We ran r2SCAN meta-GGA on the NiPt–a-HfO2 interface (remark: a learned potential made the glass) and found that its Φm,vac (separated metal slab) is 4.74 eV and its unrelaxed W_sep is 1.84 J m⁻².
We ran r2SCAN+rVV10 on the (001) surface of Mg2Cd2TeSe3 (space group C2) (ending in half a plane of Se over Cd and, on the other side, ending in half a plane of Se over Mg) and found that its γ_avg is 0.64 J m⁻², its offset of occupied surface levels above the VB edge is 1.32 eV and its average of the principal surface stresses (mean of both faces, tension positive) is 0.2 N/m.
We ran r2SCAN meta-GGA on ScTiIr2 (space group P4/mmm) and found that its nearest-neighbour Sc–Ir distance is 2.74 Å and its nearest-neighbour Ti–Ir distance is 2.74 Å.
When Sc4Ru3Sn (space group R-3m) is calculated with r2SCAN meta-GGA, the optical reflectivity R at 450 nm is 42 %, the optical reflectivity R at 550 nm is 42 %, the optical reflectivity R at 633 nm is 49 % and the optical reflectivity R at 650 nm is 51 %.
We ran r2SCAN+U on Sr3InCrO6 (space group R-3c) (at 600 K) and found that its 100 × F_cubic/F_harmonic at classical thermal displacements is 20, its four-phonon scattering as a percentage of all scattering of heat-carrying phonons is 8 and its 100 × κC/(κP + κC) is 19.
We ran r2SCAN+rVV10 on I4/mmm Pr2O2Te(101) on P21/m HfSe3(101) and found that its W_sep is 0.55 J m⁻², its shortest nearest-neighbor distance across the interface is 3.04 Å and its dipole potential step across the interface is -2.36 eV.
We ran r2SCAN+U on triclinic F1 Mg1 Mn5 O9 (space group P1) and found that its ratio of bulk to shear moduli (K/G) is 1.48, its longitudinal speed of sound is 5.82 km s⁻¹, its transverse sound velocity is 3.47 km s⁻¹, its average elastic wave velocity vm is 3.84 km s⁻¹, its Debye temperature TD is 505 K and its κL,min is 1.4 W m⁻¹ K⁻¹.
We ran r2SCAN meta-GGA on tetragonal Al2 Co1 Fe2 Hf2 Rh1 (space group P-4m2) and found that its absolute value of the nuclear quadrupole coupling constant of cobalt is 5.85 MHz, its highest NQR transition frequency for Co is 1.25 MHz, its Vzz at the Rh nucleus is 1.12 ×10²¹ V/m², its η of the EFG at Rh is 0.00, its Vzz at the Al nucleus is 0.183 ×10²¹ V/m² and its η of the EFG at Al is 0.98.
We ran r2SCAN+SOC on hole carriers in orthorhombic Cd1 Hg1 S2 (space group Pmn21) (remark: The undoped crystal's own electrons and holes change the coefficient by 10 μV/K or more up to 10¹⁸ per cm³ at 600 K and up to 10¹⁹ at 900 K, and the second set's often at heavier doping and lower temperature too. Those values, of which some even have their sign reversed, hang on the gap, and on giving electrons and holes the same relaxation time. r2SCAN usually makes a gap too narrow. HSE06 gives these bands a gap of 1.25 eV) and found that its maximum power factor divided by relaxation time at 300 K with a Seebeck coefficient magnitude of at least 100 μV/K is 8.4 ×10¹⁰ W/(m K² s).
We ran PET-OMAD-S (machine-learned potential) on Hf3SnO8 (space group I-42m) and found that its volume per atom is 11.1 Å^3/atom.
When K3PtI (space group P-6m2) is calculated with r2SCAN+rVV10, the volume per atom is 36.2 Å^3/atom.
When tetragonal Hg1 Te1 (space group P42/mnm) is calculated with DFT-LDA, the lowest optical phonon frequency at Γ (imaginary shown as negative) is 11.34 cm-1.